## VSnS3Se (P3m1)
r2SCAN results
remark: another spin order may be lower
total spin moment per formula unit: 1.02 μB

## RbAgBi2Se4 (R-3m)
r2SCAN+rVV10 results
total spin moment per formula unit: 0.00 μB

## Cr5Si3 (I4/mcm)
r2SCAN results
total spin moment per formula unit: 0.00 μB

## NaPdF3 (P-1)
HSE06 results
total spin moment per formula unit: 0.00 μB

## MoKrCl3 (P63/mmc)
HSE06 results
total spin moment per formula unit: 0.00 μB

## Ba2Eu(AsO4)2 (R-3m)
r2SCAN results
total spin moment per formula unit: 7.00 μB

## Ag2SiO3(O2) (I41/a)
r2SCAN results
total spin moment per formula unit: 0.00 μB

## BaIn2Ge2 (P-3m1)
r2SCAN results
total spin moment per formula unit: 0.00 μB

## TiCu2Al2 (I4/mmm)
HSE06 results
remark: another spin order may be lower
total spin moment per formula unit: 0.93 μB

## CsNiBr3 (P63/mmc)
r2SCAN+U+rVV10 results
total spin moment per formula unit: 0.00 μB

## K2Sn2O3 (C2/m)
r2SCAN+rVV10 results
total spin moment per formula unit: 0.00 μB

## CsLaO2 (P63/mmc)
PBE results
total spin moment per formula unit: 0.00 μB

## BeZnSi2As4 (I-42m)
r2SCAN results
total spin moment per formula unit: 0.00 μB

## AcWO4 (Cmcm)
r2SCAN results
total spin moment per formula unit: 0.00 μB

## NiTeO3 (Pnma)
r2SCAN+U results
total spin moment per formula unit: 0.00 μB

## Ac6AgS5 (P4/mmm)
r2SCAN+rVV10 results
total spin moment per formula unit: 0.00 μB

## Fe3ZnMn4O12 (R-3)
r2SCAN results
remark: another spin order may be lower
total spin moment per formula unit: 30.0 μB

## Ni4SnSiO8 (F-43m)
r2SCAN results
remark: another spin order may be lower
total spin moment per formula unit: 8.00 μB

## iseite (Mn2Mo3O8)
optB88-vdW results
total spin moment per formula unit: 0.00 μB

## MgMnRu2 (R-3m)
BEEF-vdW results
total spin moment per formula unit: 0.00 μB

## Ca2YO2(PO4) (Cmc21)
r2SCAN results
total spin moment per formula unit: 0.00 μB

## MnCu3Al4 (P4/mmm)
LDA results
remark: doubtful: the run may have ended in a false, metastable or unconverged electronic or spin state
total spin moment per formula unit: 0.00 μB

## Rh2Pt2AlGe3 (Pm)
r2SCAN results
total spin moment per formula unit: 0.00 μB

## Zr2Ni2In (P4/mbm)
r2SCAN results
total spin moment per formula unit: 0.00 μB